Computed values

Within r²SCAN, clinohedrite (CaZnSiO4·H2O) is found to have a Fröhlich coupling constant α for electrons of 2.28, an electron polaron binding energy Ep of 156 meV, a m*_pol (electron) of 0.77 m₀, a Fröhlich α (holes) of 8.65 and a mean longitudinal optical phonon energy of 67 meV.